crystal  space group  system  method  remark  result  experiment
L12 LuPt₃  Pm3̄m  -  r2SCAN  -  ρ 18.98 g/cm^3; energy above the lowest-energy combination of other phases -173 meV atom⁻¹; cohesive energy (E_coh) 6.46 eV atom⁻¹; electronic DOS g(EF) 0.74 per eV per atom  -
BaCu₂Ga  P6₃/mmc  -  r²SCAN+rVV10  -  formation energy per atom -0.24 eV atom⁻¹  -
YFe₅PS₃  Pm  -  r2SCAN  the magnetic order is undecided  net spin moment 0.00 μ_B/atom  -
NaTi₂O₃  P3̄m1  -  r2SCAN  -  mean atomic volume 10.4 Å3/atom  -
Zn₄Ti₃Mo₃O₁₆  Pmc2₁  -  r²SCANh  -  formation energy per atom -2.40 eV atom⁻¹  -
tetragonal TlInTe2  I4/mcm  -  HSE06  -  calculated VBM–CBM gap 0.96 eV  band gap = 0.86 eV (indirect)
β-brass (CuZn)  Pm-3m  -1% biaxial strain in the (111) plane  r2SCAN  -  ab-plane ρ × λ 7.068 10⁻¹⁶ Ω m²; ρλ along the c-axis 7.125 10⁻¹⁶ Ω m²; strain energy per atom 2.355 meV atom⁻¹; direction-averaged in-plane stress σip (positive for tension) -3.152 GPa  -
Ti₅Ru₆Sb₃  R3m  wavelength: 633, thickness: 10  r2SCAN  -  minimum plasma energy over polarizations 0.93 eV; R(633 nm) 54 %; localized surface plasmon resonance quality factor −ε1/ε2 at 633 nm 0.00; L* colour parameter 79; CIELAB red–green component -1; CIELAB b* 0.00  -
K2Ti5O8N2  Cm  -  r²SCAN+rVV10  -  net spin moment 0.00 μ_B/atom  -
C16 Zr₂Fe  -  -  PBE  -  net spin moment 0.00 μ_B/atom  -
LiRhO2  R-3m  on the lattice of LiCoO2  PBE  -  lowest q = 0 optical phonon frequency ν_opt (minus sign if imaginary) 331.2 1/cm  -
KYS2  R-3m  -  PBEsol  -  ρ 3.187 g/cm^3; nearest-neighbor distance averaged over all atoms 2.841 Å; lattice parameter a 3.994 Å; lattice constant c 21.73 Å; average of the 6 shortest interatomic distances from the Y site 2.738 Å  a = 4.022 Å (α-NaFeO2 type, X-ray diffraction)
BN  F4̄3m  under 6 GPa pressure  PBEsol  -  νH 0.131; longitudinal wave velocity of the polycrystalline aggregate 16.23 km s⁻¹; S-wave velocity of the polycrystalline material 10.58 km s⁻¹; θD^el 1923 K  BN (cubic, F-43m) at ambient pressure: Poisson's ratio = 0.12 (polycrystal, 298 K); BN (cubic, zinc blende, F-43m) at ambient pressure: Debye temperature = 1730 K; BN (zinc blende, F-43m) at ambient pressure: longitudinal speed of sound = 16000 m/s (orientational average, inelastic X-ray scattering); BN (zincblende, F-43m) at ambient pressure: transverse speed of sound = 10780 m/s (orientational average, from measured elastic moduli)
Li₃Ag₉Au₄Te₈  R3  -  r²SCAN+rVV10  -  ρ 8.41 g/cm^3; energy above the lowest-energy combination of other phases 14 meV atom⁻¹; cohesive energy (E_coh) 3.13 eV atom⁻¹  -
ZnSi2As2  I41/amd  -  HSE06  -  calculated minimum direct band gap 0.27 eV  -
CaF2-type PtGa₂  -  -  PBEsol  -  compression modulus 129 GPa  -